Calculated properties

r²SCAN gives Al₃B₂NiSc₃ [P-62m] a total magnetic moment of 0.00 μB/formula unit.
r2SCAN+rVV10 gives Li2EuBe2Ge2 [P63/mmc] (remark: the magnetic order is undecided) a magnetic moment per formula unit of 0.00 μB.
r²SCAN gives Hf₂ReW₃ [R-3m] a net moment per formula unit of 0.00 μB.
r²SCAN gives Al₃Ni₁₂Si [P4/mmm] a total magnetic moment of 3.0 μB per formula unit.
r2SCAN+rVV10 gives Ag₂Te₃ [C2] a magnetic moment per formula unit of 0.00 μB.
r2SCAN+U gives Mn₃O₈Zn₅ [Pm] a net magnetic moment of 0.00 μB per formula unit.
PBEsol predicts that GeTi [Pnma] has a net moment per formula unit of 0.00 μB.
CAM-B3LYP predicts that BeMnSe₂ [I-42d] (remark: not the ground state) has a total spin moment of 5.0 μB per formula unit.
r2SCAN+U predicts that CuO₁₂Ru₃ [R3c] (remark: the magnetic order is undecided) has a magnetic moment of 1.00 μB per formula unit.
r²SCAN predicts that Fe₃GaTi₂ [P6₃/mmc] has a magnetic moment per formula unit of 3.70 μB.
r2SCAN+rVV10 predicts that BaIr₂Th₃ [P6/mmm] has a total spin moment of 0.00 μB/formula unit.
r²SCAN predicts that Ni₂PPd [I-4] has a net magnetic moment of 0.00 μB per formula unit.
r2SCAN+rVV10 gives FeSc2Ge2 [Immm] (remark: another spin order may be lower) a total spin moment of 1.63 μB per formula unit.
r²SCAN gives CrF₇MgNa₂ weberite (remark: the magnetic order is undecided) a magnetic moment of 3.00 μB/formula unit.
PBEsol gives H₇Ti₂V [P-3m1] a net magnetic moment of 0.00 μB per formula unit.
r²SCAN predicts that In₁₁O₂₆Rb₁₂Sc₃ [R3] has a magnetic moment of 0.00 μB/formula unit.
r²SCAN gives Ge₄Si₂Ta₃ [C222] a magnetic moment of 0.00 μB/formula unit.
PBEsol gives CoGa₂O₆ [Pnnm] (remark: another spin order may be lower) a M_tot per f.u. of 3.00 μB.
PBE gives TaV2B6 [P6/mmm] a magnetic moment per formula unit of 0.00 μB.
r²SCAN gives MgTe₃Zn₂ [Cc] a net moment per formula unit of 0.00 μB.
r2SCAN+rVV10 predicts that Cr₂HfK₃Se₆ [C2/m] has a net moment per formula unit of 7.00 μB.
HSE06 predicts that CsF₇SrTh [Imm2] has a net magnetic moment of 0.00 μB per formula unit.
r2SCAN+U predicts that Cu₄O₈V₃ [R3] (remark: the magnetic order is undecided) has a net moment of 3.0 μB/formula unit.
MS-PBEl predicts that MnOsSn₄ [I422] (remark: another spin order may be lower) has a magnetic moment of 2.85 μB per formula unit.